{"formula": "IrRh2Ga3", "sg": "P4/mmm", "xc": "PBEsol+DMFT", "linear specific heat coefficient γ [mJ/(mol K²)]": 5.250}